First-principles data

RbAs2Cl8 (C2/m) by r2SCAN+rVV10 -> energy above the convex hull 104 meV/atom, cohesive energy of the solid 2.61 eV/atom, crystal density 2.62 g/cm^3
thallium thulium indium chloride TlTmIn2Cl6 (R-3) by r2SCAN+rVV10 (remark: 4f levels left out) -> energy above the convex hull 32 meV/atom, crystal density 4.39 g/cm^3, E_form (SOC) -1.692 eV/atom
C4H12Br4PtS2 (P21/c) by r2SCAN+rVV10 -> energy above the convex hull 0.0 meV/atom, cohesive energy of the solid 3.63 eV/atom, crystal density 3.41 g/cm^3, E_form (SOC) -0.273 eV/atom
rubidium thallium bromide RbTl3Br6 (P21/c) by r2SCAN+rVV10 -> energy above the convex hull 31 meV/atom, cohesive energy of the solid 2.69 eV/atom, crystal density 5.61 g/cm^3, E_form (SOC) -0.968 eV/atom
Ca5Sn3Br16 (Cm) by r2SCAN+rVV10 -> energy above the convex hull 26 meV/atom, cohesive energy of the solid 3.61 eV/atom, crystal density 3.74 g/cm^3, E_form (SOC) -1.716 eV/atom
CdIn2Te3Se (P1) by r2SCAN+rVV10 -> energy above the convex hull 7 meV/atom, cohesive energy of the solid 2.93 eV/atom, crystal density 5.67 g/cm^3, E_form (SOC) -0.522 eV/atom
C4H10Cl2N2NiO2 (P21/c) by r2SCAN+rVV10 -> energy above the convex hull 186 meV/atom, cohesive energy of the solid 4.16 eV/atom, crystal density 1.78 g/cm^3
C28H40NiO2P2 (P-1) by r2SCAN+rVV10 -> energy above the convex hull 136 meV/atom, cohesive energy of the solid 4.62 eV/atom, crystal density 1.33 g/cm^3
potassium sodium chloride KNa2Cl3 (P-3m1) by r2SCAN -> energy above the convex hull 17 meV/atom, cohesive energy of the solid 3.28 eV/atom, crystal density 2.13 g/cm^3
InSbTe3 (R3m) by r2SCAN+rVV10 -> energy above the convex hull 15 meV/atom, cohesive energy of the solid 2.85 eV/atom, crystal density 6.40 g/cm^3, E_form (SOC) -0.254 eV/atom
VN3S2Br2 (P-1) by r2SCAN+rVV10 -> energy above the convex hull 321 meV/atom, cohesive energy of the solid 3.78 eV/atom, crystal density 3.23 g/cm^3
C6H16Cl2N2Pd (Cc) by r2SCAN+rVV10 -> energy above the convex hull 156 meV/atom, cohesive energy of the solid 3.97 eV/atom, crystal density 1.96 g/cm^3
Na3CeSb3Se8 (R-3m) by r2SCAN+rVV10 -> energy above the convex hull 55 meV/atom, cohesive energy of the solid 3.44 eV/atom, crystal density 4.92 g/cm^3, E_form (SOC) -0.924 eV/atom
nickel vanadium oxide Ni2V2O7 (P21/c) by r2SCAN+U -> energy above the convex hull 0.0 meV/atom, crystal density 4.40 g/cm^3
cesium ruthenium bromide Cs2RuBr6 (I4/mmm) by r2SCAN+rVV10 -> energy above the convex hull 0.0 meV/atom, cohesive energy of the solid 3.12 eV/atom, crystal density 4.75 g/cm^3
sodium plutonium oxide Na4PuO5 (I4/m) by r2SCAN+U -> energy above the convex hull 2 meV/atom, crystal density 5.38 g/cm^3
Na3Gd2(BO3)3 (Amm2) by r2SCAN -> energy above the convex hull 3 meV/atom, cohesive energy of the solid 6.11 eV/atom, crystal density 4.81 g/cm^3
ScF3 (R-3c) by r2SCAN -> energy above the convex hull 0.0 meV/atom, cohesive energy of the solid 5.92 eV/atom, crystal density 2.66 g/cm^3; vs observed: density 2.62 g/cm³; ScF3 (Pm-3m): cohesive energy 5.86 eV per atom (heats of formation)
sodium copper actinium fluoride NaCu2AcF8 (I422) by r2SCAN+U -> energy above the convex hull 35 meV/atom, crystal density 5.27 g/cm^3, E_form (SOC) -2.943 eV/atom
TlSr2NdCu2O7 (Pmm2) by r2SCAN (remark: 4f levels left out) -> energy above the convex hull 0.0 meV/atom, crystal density 7.10 g/cm^3, total moment (4f moments not included) 0.00 μB per formula unit, E_form (SOC) -2.062 eV/atom
cesium platinum sulfide Cs2Pt3S4 (Fmmm) by r2SCAN+rVV10 -> energy above the convex hull 0.0 meV/atom, cohesive energy of the solid 4.46 eV/atom, crystal density 6.90 g/cm^3, E_form (SOC) -0.858 eV/atom
Rb6Te2O9 (C2/c) by r2SCAN -> energy above the convex hull 0.0 meV/atom, cohesive energy of the solid 3.59 eV/atom, crystal density 4.28 g/cm^3, E_form (SOC) -1.552 eV/atom
perovskite LuGaO3 (Pnma) by r2SCAN -> energy above the convex hull 35 meV/atom, cohesive energy of the solid 6.11 eV/atom, crystal density 9.12 g/cm^3; vs observed: LuGaO3 (phase not stated): density 8.8 g/cm³
silver scandium zirconium selenide Ag3Sc3ZrSe8 (R-3m) by r2SCAN -> energy above the convex hull 38 meV/atom, cohesive energy of the solid 4.41 eV/atom, crystal density 5.61 g/cm^3
RbH2SBr (Pmma) by r2SCAN+rVV10 -> energy above the convex hull 33 meV/atom, cohesive energy of the solid 2.88 eV/atom, crystal density 2.48 g/cm^3
NaInThCl6 (P-31c) by r2SCAN+rVV10 -> energy above the convex hull 57 meV/atom, cohesive energy of the solid 4.09 eV/atom, crystal density 3.39 g/cm^3, E_form (SOC) -2.089 eV/atom
potassium lead copper chloride KPbCuCl4 (P21/m) by r2SCAN+rVV10 -> energy above the convex hull 32 meV/atom, cohesive energy of the solid 3.36 eV/atom, crystal density 4.26 g/cm^3, E_form (SOC) -1.400 eV/atom
mercury osmium chloride HgOsCl6 (C2/c) by r2SCAN+rVV10 -> energy above the convex hull 21 meV/atom, cohesive energy of the solid 2.87 eV/atom, crystal density 4.81 g/cm^3, E_form (SOC) -0.715 eV/atom
AgZnF3 (Cmcm) by r2SCAN -> energy above the convex hull 55 meV/atom, cohesive energy of the solid 3.37 eV/atom, crystal density 5.78 g/cm^3
potassium barium neptunium oxide K2Ba2NpO6 (C2/m) by r2SCAN+U -> energy above the convex hull 46 meV/atom, crystal density 4.88 g/cm^3
terbium yttrium sulfide Tb3YS6 (R-3) by r2SCAN+rVV10 (remark: 4f levels left out) -> energy above the convex hull 55 meV/atom, crystal density 4.90 g/cm^3
C4H16Cl2N8NiS4 (I4) by r2SCAN+rVV10 -> energy above the convex hull 67 meV/atom, cohesive energy of the solid 3.96 eV/atom, crystal density 1.81 g/cm^3